DFT results

r²SCAN+rVV10 gives C26H28Cl2N4O2RuS2 (#5) a volume of the conventional unit cell (Z = 2) of 1297 Å³.
r²SCAN-L gives KYTe2 (#166) a volume of the conventional unit cell (hexagonal axes, 12 atoms) of 423.3 Å³.